Simulation summary

Q: What does r2SCAN+D3(BJ) give for Cd2N2Se3S3 (P1)?
A: The unit cell volume is 196.0 Å³ and the number of formula units Z is 1.

Q: What does GGA-PBEsol give for SrCuSbF (P4/nmm)?
A: The unit cell volume is 160.6 Å³ and the number of atoms in the cell is 8.

Task: estimate the GAM result for KBaV2O6 (Fm-3m).
Answer: unit cell volume (40 atoms) 482.7 Å³

Q: What does PET-OMAD-S (machine-learned potential) give for ordered HgSe0.2Te0.8 (I-4)?
A: The unit cell volume (20 atoms) is 668.2 Å³.

Task: estimate the MACE-MPA-0 (machine-learned potential) result for Pd2Si (P-62m).
Answer: unit cell volume (9 atoms) 130.1 Å³

Task: estimate the r2SCAN0 result for SrSiF6 (R-3m).
Answer: unit cell volume (hexagonal axes, Z = 3) 274.8 Å³ and volume per atom 11.45 Å³

Task: estimate the GGA-PBEsol result for NiAs (Cmc21).
Answer: unit cell volume (24 atoms) 332.9 Å³

Q: What does PET-OMat-S (machine-learned potential) give for Cs2Rb2NaLi3S4 (Fmm2)?
A: The unit cell volume is 1286 Å³ and the number of formula units Z is 4.

Task: estimate the RPBE result for W2SiGe3 (Amm2).
Answer: unit cell volume 185.2 Å³, number of formula units Z 2 and volume per atom 15.43 Å³

Q: What does HSE06 give for KNbO3 (P4mm)?
A: The unit cell volume (Z = 1) is 64.53 Å³ and the volume per atom is 12.91 Å³.

Q: What does PET-OMat-S (machine-learned potential) give for Ti2CN (C2/m)?
A: The unit cell volume is 158.4 Å³ and the number of formula units Z is 4.

Task: estimate the PW91 result for CdHg3SeTe3 (P4/mmm).
Answer: unit cell volume 220.9 Å³ and number of formula units Z 1

Task: estimate the r²SCAN result for Li2CuSn (F-43m).
Answer: unit cell volume 245.0 Å³ and number of formula units Z 4

Task: estimate the GGA-PBEsol result for PtPdV6Si4 (Pm).
Answer: unit cell volume (12 atoms) 157.9 Å³ and volume per atom 13.16 Å³

Task: estimate the r2SCAN+SOC result for Sr2AuZn (R3m).
Answer: unit cell volume (hexagonal axes, Z = 3) 416.4 Å³

Q: What does PET-OMAD-S (machine-learned potential) give for Pb2ZrSnO6 (Pmm2)?
A: The unit cell volume (Z = 1) is 140.6 Å³.

Task: estimate the HSEsol result for Mo4B2SnGe (P-6m2).
Answer: unit cell volume 110.3 Å³, number of formula units Z 1 and volume per atom 13.78 Å³

Task: estimate the SevenNet-0 (machine-learned potential) result for PtSn4 (Ccce).
Answer: unit cell volume 496.2 Å³ and number of atoms in the cell 20

Q: What does PET-OMAD-S (machine-learned potential) give for orthorhombic SrCuO2?
A: The unit cell volume is 224.5 Å³ and the number of atoms in the cell is 16.

Task: estimate the rev-vdW-DF2 result for Pt5S8Se2 (P-3m1).
Answer: unit cell volume 279.4 Å³, number of atoms in the cell 15 and volume per atom 18.63 Å³

Q: What does SevenNet-l3i5 (machine-learned potential) give for Ni2In (Fd-3m)?
A: The unit cell volume (24 atoms) is 337.6 Å³.

Task: estimate the GGA-PBEsol result for CdZnSSe (R3m).
Answer: unit cell volume (hexagonal axes) 281.3 Å³ and number of formula units Z 3

Q: What does r²SCAN give for MgNbO3F (C2/m)?
A: The unit cell volume is 316.1 Å³ and the number of formula units Z is 4.

Task: estimate the GGA-PBEsol result for TbRu2CP (Cmcm).
Answer: unit cell volume (20 atoms) 285.3 Å³

Q: What does GGA-PBEsol give for Mg2Ti4CN (P-3m1)?
A: The unit cell volume (8 atoms) is 118.2 Å³.

Task: estimate the r²SCAN result for Bi3Pt3O11 (Pn-3).
Answer: unit cell volume 833.0 Å³ and number of formula units Z 4

Task: estimate the r²SCAN result for Zr6CO2 (P-31m).
Answer: unit cell volume 146.2 Å³ and number of formula units Z 1

Task: estimate the r²SCAN result for MgPt2Ga (I4/mmm).
Answer: unit cell volume 119.5 Å³ and number of atoms in the cell 8

Q: What does GFN1-xTB (tight binding) give for SiGe (P3m1)?
A: The unit cell volume is 138.2 Å³ and the number of atoms in the cell is 6.

Q: What does r²SCAN give for Sr2Pd6ZnAs (C2/m)?
A: The unit cell volume is 415.8 Å³, the number of formula units Z is 2 and the volume per atom is 20.79 Å³.

Task: estimate the r2SCAN+rVV10 result for GdBrCl (P63mc).
Answer: unit cell volume (Z = 2) 167.3 Å³ and volume per atom 27.89 Å³

Task: estimate the LDA result for zinc-blende ScN (F-43m).
Answer: unit cell volume (Z = 4) 110.5 Å³